r²SCAN+SOC run on Rh3Ga2Al2 (No. 166) finished: unit cell volume (hexagonal axes) = 308.4 Å³, number of formula units Z = 3
r²SCAN+U run on CoWCl5 (No. 12) finished: cell volume (28 atoms) = 683.5 Å³
PBE+D3(BJ) run on CdTe (P3m1) finished: unit cell volume (2 atoms) = 77.99 Å³
PBE+D3(BJ) run on ZnPb3O4 (No. 99) finished: volume of the unit cell (Z = 1) = 146.9 Å³
SevenNet-0 (machine-learned potential) run on SrReF6 (R-3m) finished: volume of the unit cell (hexagonal axes, Z = 3) = 340.0 Å³
DFT-PBEsol run on In2Ga2Al3P7 (No. 119) finished: unit cell volume = 606.2 Å³, number of atoms in the cell = 28
PET-MAD-S 1.6 (machine-learned potential) run on ZnSiN2 (I-42d) finished: volume of the unit cell = 163.6 Å³, number of formula units Z = 4, volume per atom = 10.23 Å³
PBE+SOC run on Cd2SSe (P3m1) finished: unit cell volume (4 atoms) = 111.3 Å³, volume per atom = 27.83 Å³
PET-OMat-S (machine-learned potential) run on CdSnSTe (No. 160) finished: cell volume (hexagonal axes, Z = 3) = 325.8 Å³, volume per atom = 27.15 Å³
DFT-r2SCAN run on NbMoB (No. 63) finished: unit-cell volume = 154.3 Å³, number of atoms in the cell = 12
optB88-vdW run on CdHg3ZnS5 (No. 160) finished: volume of the unit cell (hexagonal axes) = 763.4 Å³, number of formula units Z = 3, volume per atom = 25.45 Å³
r²SCAN+rVV10 run on TlAgSbBr6 (P-31c) finished: volume of the unit cell = 580.3 Å³, number of formula units Z = 2
PET-OMat-S (machine-learned potential) run on β-HgS (No. 216) finished: volume of the conventional unit cell (Z = 4) = 215.8 Å³, volume per atom = 26.98 Å³
r²SCAN+SOC run on ordered TaGe0.25Si1.75 (No. 99) finished: volume of the unit cell (12 atoms) = 176.2 Å³
r²SCAN-L run on Mg2PbSe3 (C2/m) finished: volume of the unit cell (12 atoms) = 279.3 Å³, volume per atom = 23.27 Å³
DFT (LDA) run on ordered Mg0.5Hg0.5S (No. 115) finished: unit cell volume (4 atoms) = 94.05 Å³, volume per atom = 23.51 Å³
DFT-r2SCAN run on CdHg3ZnTe5 (No. 44) finished: unit-cell volume = 679.9 Å³, number of formula units Z = 2
r²SCAN+rVV10 run on GeSi2Te5 (No. 12) finished: volume of the unit cell (Z = 4) = 1089 Å³
DFT-PBEsol run on lacunar spinel GaNb4Se8 finished: unit cell volume (Z = 4) = 1112 Å³
r²SCAN+rVV10 run on Bi2SnO5 (No. 62) finished: unit cell volume (Z = 4) = 477.8 Å³, volume per atom = 14.93 Å³
DFT-r2SCAN run on InGa6Sb7 (No. 146) finished: conventional cell volume (hexagonal axes, Z = 3) = 1246 Å³, volume per atom = 29.66 Å³
PET-OMat-S+D3(BJ) (machine-learned potential) run on Sn2S3Se (No. 12) finished: unit cell volume = 565.1 Å³, number of formula units Z = 4
PET-MAD-S 1.6 (machine-learned potential) run on PbGeSi7C (No. 6) finished: cell volume V = 401.6 Å³, number of atoms in the cell = 20, volume per atom = 20.08 Å³
DFT-PBE run on Te (No. 221) finished: volume of the conventional unit cell (1 atom) = 32.71 Å³
DFT-r2SCAN run on Ba3Ca2(BO3)3Cl (No. 20) finished: unit cell volume (72 atoms) = 1116 Å³
DFT-PBEsol run on LaPd4Pt (Cmmm) finished: volume of the conventional unit cell (12 atoms) = 215.7 Å³
DFT-HSE06 run on CaAlSiN3 (Cc) finished: volume of the unit cell = 279.8 Å³, number of formula units Z = 4
DFT-r2SCAN run on TaMoN2 (P63/mmc) finished: unit-cell volume = 83.20 Å³, number of atoms in the cell = 8
r²SCAN+SOC run on ZrHfRu2 (No. 123) finished: volume of the conventional unit cell = 68.32 Å³, number of formula units Z = 1
MACE-MPA-0+D3(BJ) (machine-learned potential) run on ZrTiS4 (No. 11) finished: cell volume V = 222.4 Å³, number of formula units Z = 2, volume per atom = 18.53 Å³
DFT-r2SCAN run on BaSrPt2Sn6 (No. 38) finished: unit cell volume (20 atoms) = 534.7 Å³
DFT-PBE run on AlSb finished: cell volume V = 240.4 Å³, number of atoms in the cell = 8, volume per atom = 30.06 Å³